Compound  Space group  Theory  Result
hexagonal LaNi6Ge4  P-6m2, No. 187  r2SCAN  volume of the unit cell (Z = 1) 153.9 Å³
orthorhombic Sc3Al2As3Se3  Pmm2, No. 25  PET-OMat-S (machine-learned potential)  volume of the unit cell 315.3 Å³; number of formula units Z 1
orthorhombic In3GaAs2P2  Amm2, No. 38  PBE  volume of the unit cell 428.4 Å³; number of formula units Z 2
Mg2Ta2O7  C2/m  PBEsol  unit cell volume (22 atoms) 298.0 Å³